{"compound": "alpha-hafnium", "system": "sheared by +2.25% between the [11̄00] and [112̄0] axes", "method": "PBEsol", "lowest zone-centre optic mode frequency (negative when imaginary) [1/cm]": 76.99, "electron-phonon coupling parameter": 0.435, "mean free path l_e of conduction electrons at 300 K [nm]": 4.855, "experiment": "unstrained Hf (P63/mmc): electron–phonon coupling constant = 0.34 (empirical, from tunnelling, Tc and specific heat)"}